Q: What does r2SCAN give for MoAl4 (space group #65)?
A: The root-mean-square Fermi velocity is 5.22 10⁵ m/s, the plasma frequency along a is 3.59 eV, the plasma frequency along b is 5.02 eV and the plasma frequency along c is 6.44 eV.

Q: What does r2SCAN give for Ag3Sb (space group Fm-3m)?
A: The root-mean-square Fermi velocity is 6.41 10⁵ m/s, the plasma frequency along a is 3.55 eV, the plasma frequency along b is 3.55 eV and the plasma frequency along c is 3.55 eV.

Q: What does r2SCAN give for α-ZrSi?
A: The root-mean-square Fermi velocity is 5.01 10⁵ m/s, the plasma frequency along a is 2.85 eV, the plasma frequency along b is 2.82 eV and the plasma frequency along c is 2.88 eV.

Task: estimate the r2SCAN result for LiCa3Ga3 (space group C2/m).
Answer: root-mean-square Fermi velocity 3.53 10⁵ m/s, plasma frequency along a 2.16 eV, plasma frequency along b 3.10 eV and plasma frequency along c 3.15 eV